DFT results

Ti2Zn3Ga3 [Pmmm] by DFT (r2SCAN) → electric field gradient Vzz at Ti 0.28 ×10²¹ V/m², ηQ(Ti) 0.76, modulus of the titanium nuclear quadrupole coupling e²Qq/h 1.70 MHz, maximum titanium nuclear quadrupole resonance (NQR) frequency 0.342 MHz
hexagonal tin(II) bromide [P6_3/m] by r2SCAN+rVV10 → electric field gradient Vzz at Sn -5.59 ×10²¹ V/m², ηQ(Sn) 0.87
BaTeO4 [I41/a] by DFT (r2SCAN) → electric field gradient Vzz at O 15.2 ×10²¹ V/m², ηQ(O) 0.05, modulus of the oxygen nuclear quadrupole coupling e²Qq/h 9.43 MHz, maximum oxygen nuclear quadrupole resonance (NQR) frequency 2.83 MHz
tetragonal Ac2Mn2O3Se2 [I4/mmm] by DFT (r2SCAN) → electric field gradient Vzz at Mn -7.32 ×10²¹ V/m², ηQ(Mn) 0.08, modulus of the manganese nuclear quadrupole coupling e²Qq/h 58.4 MHz, maximum manganese nuclear quadrupole resonance (NQR) frequency 17.5 MHz, electric field gradient Vzz at Ac 18.7 ×10²¹ V/m², ηQ(Ac) 0.00
Ba2Au4ZnIn3 [P-4m2] by DFT (r2SCAN) → electric field gradient Vzz at Ba 1.75 ×10²¹ V/m², ηQ(Ba) 0.32, modulus of the barium nuclear quadrupole coupling e²Qq/h 9.98 MHz, maximum barium nuclear quadrupole resonance (NQR) frequency 5.07 MHz, electric field gradient Vzz at Zn 4.91 ×10²¹ V/m², ηQ(Zn) 0.00
monoclinic cesium sodium bromide Cs5NaBr6 [C2/m] by r2SCAN+rVV10 → electric field gradient Vzz at Na 0.129 ×10²¹ V/m², ηQ(Na) 0.14, modulus of the sodium nuclear quadrupole coupling e²Qq/h 0.325 MHz, maximum sodium nuclear quadrupole resonance (NQR) frequency 0.163 MHz
triclinic strontium cobalt iridium oxide Sr4CoIr3O12 [P-1] by r2SCAN+U → electric field gradient Vzz at Co 9.32 ×10²¹ V/m², ηQ(Co) 0.56, modulus of the cobalt nuclear quadrupole coupling e²Qq/h 94.6 MHz, maximum cobalt nuclear quadrupole resonance (NQR) frequency 19.6 MHz
tetragonal Sc4Ir3In intermetallic [P4/mmm] by DFT (r2SCAN) → electric field gradient Vzz at Sc 1.10 ×10²¹ V/m², ηQ(Sc) 0.76, modulus of the scandium nuclear quadrupole coupling e²Qq/h 5.84 MHz, maximum scandium nuclear quadrupole resonance (NQR) frequency 1.17 MHz, electric field gradient Vzz at In 1.84 ×10²¹ V/m², ηQ(In) 0.00
tetragonal TaV5W4 intermetallic [P4/mmm] by DFT (r2SCAN) → electric field gradient Vzz at Ta -3.01 ×10²¹ V/m², ηQ(Ta) 0.00, modulus of the tantalum nuclear quadrupole coupling e²Qq/h 231 MHz, maximum tantalum nuclear quadrupole resonance (NQR) frequency 49.4 MHz
orthorhombic TlCuHfSeS2 [Cmcm] by DFT (r2SCAN) → electric field gradient Vzz at S 2.71 ×10²¹ V/m², ηQ(S) 0.26, modulus of the sulfur nuclear quadrupole coupling e²Qq/h 4.54 MHz, maximum sulfur nuclear quadrupole resonance (NQR) frequency 2.30 MHz
tetragonal europium zinc germanide EuZn2Ge2 [I4/mmm] by DFT (r2SCAN) → electric field gradient Vzz at Eu 4.18 ×10²¹ V/m², ηQ(Eu) 0.00, modulus of the europium nuclear quadrupole coupling e²Qq/h 91.2 MHz, maximum europium nuclear quadrupole resonance (NQR) frequency 27.4 MHz, electric field gradient Vzz at Zn -2.43 ×10²¹ V/m², ηQ(Zn) 0.00
orthorhombic cesium beryllium hafnium selenide Cs2BeHfSe4 [Fddd] by r2SCAN+rVV10 → electric field gradient Vzz at Cs 5.65 ×10²¹ V/m², ηQ(Cs) 0.73, modulus of the cesium nuclear quadrupole coupling e²Qq/h 0.469 MHz, maximum cesium nuclear quadrupole resonance (NQR) frequency 0.095 MHz, electric field gradient Vzz at Be -0.075 ×10²¹ V/m², ηQ(Be) 0.05